Simulation summary

r2SCAN + SOC gives La2Te2S [Ibam] a r2SCAN band gap with spin-orbit coupling of 0.44 eV.
r2SCAN+rVV10 gives monoclinic In3SiF7 [Cm] an E_form of -2.58 eV per atom.
r2SCAN+rVV10 shifted to the HSE06 gap predicts that tetragonal MgBeSn2As4 [I-4] has a refractive index in the long-wavelength limit of 3.25, an electronic dielectric constant of 10.6, a refractive index at 589 nm of 3.91, a long-wavelength refractive-index anisotropy of 0.051, an optical anisotropy Δn (589 nm) of 0.093 and a direct absorption onset at α = 1 μm⁻¹ of 1.35 eV.
r2SCAN meta-GGA gives the (V_{O}–H_{i}) defect complex in zircon (ZrSiO4) (remark: the atom fills the vacancy) an Eb ((V_{O}-H_{i})^{•} formed from V_{O}^{×} + H_{i}^{•}, isolated defects minus complex) of 2.08 eV.
r2SCAN meta-GGA predicts that tetragonal V4Mo3Pt [P4/mmm] has a volume per atom of 14.2 Å³/atom.
r2SCAN meta-GGA gives a (001) slab of orthorhombic ZrPtGa2 [Pnma] (9.8 Å film) a DOS near EF (about ±0.2 eV) of 0.537 states/eV per atom.
r2SCAN meta-GGA gives tetragonal PdAg3 [I4/mmm] a σ_abs/V for a small spherical nanoparticle in water at λ = 400–700 nm of 28 μm²/μm³ and a σ_abs/V for a small spherical nanoparticle in water at λ = 700–1350 nm of 5.0 μm²/μm³.
DFT (PBEsol) predicts that rhombohedral LaAuSi2 [R-3m] has a compression modulus of 102 GPa.